Computed values

Q: What does r²SCAN-L give for Fe2NiGa inverse Heusler alloy?
A: The unit-cell volume (16 atoms) is 187.8 Å³.

Task: estimate the r2SCAN result for hexagonal CrPd3Cu3 (P63/m, no. 176) (remark: not the ground state).
Answer: unit-cell volume (14 atoms) 189.7 Å³

Q: What does r2SCAN give for orthorhombic AgCu2BiSe4 (Fmm2, no. 42)?
A: The unit-cell volume is 798.4 Å³ and the number of atoms in the cell is 32.

Q: What does r²SCAN+rVV10 give for tetragonal Th2SbN2 (I4/mmm, no. 139)?
A: The unit-cell volume is 224.7 Å³ and the number of atoms in the cell is 10.

Task: estimate the r2SCAN result for alpha-cristobalite silicon(IV) oxide (P41212, no. 92).
Answer: unit-cell volume 172.2 Å³ and number of atoms in the cell 12

Task: estimate the r2SCAN result for monoclinic SrCaLa2Ag2Te6 (Pm, no. 6).
Answer: unit-cell volume 395.3 Å³, number of formula units Z 1 and volume per atom 32.94 Å³

Q: What does PBEsol give for CaTiGa4 (P6/mmm)?
A: The unit-cell volume is 108.5 Å³ and the number of atoms in the cell is 6.

Task: estimate the r2SCAN result for trigonal AgCuSn3 (P3m1, no. 156).
Answer: unit-cell volume (5 atoms) 114.3 Å³

Q: What does PET-OMAD-S (machine-learned potential) give for hexagonal GaP (gallium monophosphide) (P-6m2, no. 187)?
A: The unit-cell volume (2 atoms) is 34.20 Å³ and the volume per atom is 17.10 Å³.

Q: What does MACE-MPA-0 (machine-learned potential) give for rhombohedral NiCrF6 (R-3, no. 148)?
A: The unit-cell volume (hexagonal axes) is 321.1 Å³, the number of atoms in the cell is 24 and the volume per atom is 13.38 Å³.

Task: estimate the r²SCAN+rVV10 result for orthorhombic TlNbS3 (Pnma, no. 62).
Answer: unit-cell volume (Z = 4) 457.8 Å³

Task: estimate the PBE result for MnP-type manganese monoarsenide (remark: not the ground state).
Answer: unit-cell volume (Z = 4) 122.5 Å³

Task: estimate the MACE-MPA-0 (machine-learned potential) result for tetragonal LaOs2Al2B (P4/mmm, no. 123).
Answer: unit-cell volume (Z = 1) 101.5 Å³

Task: estimate the GAM result for monoclinic Pb3SnTe4 (C2/m, no. 12).
Answer: unit-cell volume 610.5 Å³ and number of atoms in the cell 16

Q: What does PBEsol give for Hf3SnO8 (Pm-3m)?
A: The unit-cell volume (12 atoms) is 128.6 Å³.

Task: estimate the rev-vdW-DF2 result for cubic CTe2 (carbon ditelluride) (Pa-3, no. 205).
Answer: unit-cell volume 428.9 Å³, number of formula units Z 4 and volume per atom 35.74 Å³